Simulation summary

Zn2PN3 (#36)
functional: r2SCAN with independent particles and HSE06's gap, at long wavelengths
IPA birefringence Δn(0) in the static limit: 0.005
static refractive index in the independent-particle approximation: 2.14

BaCu8Mg2V6O26 (#6)
functional: r2SCAN+U with independent particles and r2SCAN+U's gap, at long wavelengths
IPA birefringence Δn(0) in the static limit: 0.144
static refractive index in the independent-particle approximation: 2.40